Simulation summary

Ca2RhAl3 (R-3m), neutral Ca-on-Al antisite, 24-atom cell
functional: mBEEF
density of states within about 0.4 eV of the Fermi level: 0.484 states/eV per atom

LiTiPtIn (F-43m)
functional: PET-OMat-S (machine-learned potential)
lowest optical phonon at the zone centre (negative if imaginary): 152.6 cm⁻¹
mean lattice thermal conductivity at 300 K: 7.032 W/(m K)
mean lattice thermal conductivity at 300 K with a single isotope of each element: 7.094 W/(m K)

perfluoropentacene (C$_{22}$F$_{14}$) (P2$_1$/c)
functional: r2SCAN+rVV10
electrons per atom (filled shells, C 2p): 2.2
band centre from the valence band top (filled shells, C 2p): -6.87 eV
electrons per atom (filled shells, F 2p): 5.0
band centre from the valence band top (filled shells, F 2p): -7.57 eV

AlSbO4 (I41md), temperature: 300
functional: r2SCAN
lattice thermal conductivity along c at 300 K by the Boltzmann equation in r2SCAN: 31.24 W/(m K)

copper scandium indium oxide Cu$_2$ScInO$_4$ (P$\bar{3}$m1), scandium-on-indium antisite defect, growth conditions giving the lowest defect formation energy
functional: r2SCAN with HSE06 band edges
formation energy with Fermi level in mid gap: 0.12 eV

Ru3Al5 (P-6m2)
functional: PET-OMat-S (machine-learned potential)
lowest optical phonon at the zone centre (negative if imaginary): 51.76 cm⁻¹

BaO$_6$ (C2/c)
functional: r2SCAN
magnetisation: 0.41 T

intermetallic Ba$_2$SrCaPt (P4/mmm)
functional: r2SCAN
mean Bader basin volume (Ba): 38.7 Å³
mean Bader basin volume (Sr): 31.5 Å³
mean Bader basin volume (Ca): 82.3 Å³
mean Bader basin volume (Pt): 45.9 Å³

scandium hafnium titanium nitride Sc$_3$HfTi$_2$N$_6$ (C2/m)
functional: r2SCAN
plasma frequency: 5.49 eV
rms Fermi velocity: 6.39 ×10⁵ m/s
resistivity times mean free path: 10.8 ×10⁻¹⁶ Ω m²
lowest plasma frequency: 5.43 eV
highest plasma frequency: 5.56 eV
resistivity times mean free path along best axis: 10.7 ×10⁻¹⁶ Ω m²

zinc manganese sulfide Zn$_2$MnS$_3$ (Cc), evaluated at temperature T = 300 K
functional: r2SCAN
lattice thermal conductivity within one 100 nm grain (a): 7.8 W/(m K)
lattice thermal conductivity within one 100 nm grain (b): 7.0 W/(m K)
lattice thermal conductivity within one 100 nm grain (c): 7.9 W/(m K)

Pmmn TaNi3(010) on P-3m1 PtTe2(0001)
functional: r2SCAN+rVV10
work of separation: 2.18 J/m²
shortest distance across: 2.35 Å
contact potential: 0.31 eV

intermetallic Hf$_3$MnCo$_2$ (P4/mmm)
functional: r2SCAN
site moments (Mn): -0.34 μB
site moments (Co): 1.32 μB

MgRu5Si4 (P4/mmm)
functional: r2SCAN
computed band gap: 0.00 eV

Cu$_3$F$_5$O (P$\bar{1}$)
functional: r2SCAN
net magnetic moment: 0.00 μB/atom

intermetallic Ta$_{11}$Ru (Immm)
functional: r2SCAN
remark: metallic, and in good metals electrons carry most of the heat
bulk over shear modulus: 3.01
longitudinal sound speed: 4.32 km/s
transverse sound speed: 2.08 km/s
mean sound speed: 2.33 km/s
Debye temperature: 267 K
minimum lattice thermal conductivity: 0.70 W/(m K)

monolayer MoSi$_2$N$_4$ in contact with Ru(11$\bar{2}$0)
functional: r2SCAN+rVV10
unrelaxed work of separation: 0.846 J/m²
spacing: 2.291 Å
work function of the contact: 4.437 eV
change of vacuum level on adding the sheet: -0.875 eV